DFT results

| Compound | Symmetry | Theory | Result |
|---|---|---|---|
| La12Co6Pt | Im-3 | r²SCAN | cell volume V (Z = 2) 1010 Å³; volume per atom 26.59 Å³ |
| Co4MoTa | #187 | PBEsol | volume of the unit cell (Z = 2) 142.4 Å³ |